Computed values

Formula & Space group & Case & Method & Result \\
\hline
PdP2O6 & Pmna & 600 K & r2SCAN meta-GGA & 3rd-order/2nd-order force ratio in percent for thermal displacements with classical statistics 18; percentage contribution of four-phonon processes to the scattering of heat-carrying phonons 25; coherences' conductivity κC as a percentage of total lattice thermal conductivity 7 \\
Ga3InPt4Ca2 & P-4m2 & - & r2SCAN meta-GGA & single-crystal elastic constant C11 128 GPa; single-crystal elastic constant C12 97.0 GPa; single-crystal elastic constant C13 104 GPa; single-crystal elastic constant C33 175 GPa; single-crystal elastic constant C44 37.2 GPa; single-crystal elastic constant C66 43.0 GPa \\
Bi2Mg6N & Fm-3m & - & r2SCAN meta-GGA & formation energy per atom -0.4 eV per atom \\
RuTi5 & P63/mmc & - & r2SCAN+SOC & N(E) within ~0.4 eV of EF 1.323 states/eV per atom \\